NaLi2AcBi2 in P-3m1; r2SCAN shifted to the HSE06 gap + SOC; calculated onset above band gap 0.74 eV; onset of direct absorption at 10 per μm 1.27 eV; direct absorption at 589 nm 32 per μm; efficiency of an ideal solar cell 0.5 μm thick by direct absorption 0.6 %
Cd3Ni3Mg2 in P4/mmm; PBEsol; bulk modulus 86 GPa
CaAg2(SeO3)2 in C2/m; r2SCAN; hole mass (at 11° from the normal to the ab plane) 1.0 m_e; hole mass (at 11° from a) 2.5 m_e; hole mass (along b) 14 m_e
AgHf in P4/nmm; MACE-MPA-0 (machine-learned potential); formation energy -0.13 eV/atom
Gd3InO6 in R-3; r2SCAN; mean linear thermal expansion (100 K) 2.3 ppm/K; mean linear thermal expansion (200 K) 5.1 ppm/K; mean linear thermal expansion (300 K) 6.4 ppm/K; mean linear thermal expansion (400 K) 7.0 ppm/K; mean linear thermal expansion (500 K) 7.4 ppm/K; mean linear thermal expansion (700 K) 7.7 ppm/K
MgCaSrSbAs in Cmc21, V_Sr, growth conditions most conducive to defect formation; r2SCAN+rVV10 with HSE06 band edges (remark: further charges may be stable); formation energy with Fermi level in mid gap 2.54 eV
Mn(C4H4N2)2(SeCN)2 in C2/m; r2SCAN+rVV10; magnetic moment 0.00 μB/atom
SnV2Ti in P42/mmc, neutral Sn_Ti, calculated in a cell of 32 atoms; r2SCAN; largest shift of a host atom 0.172 Å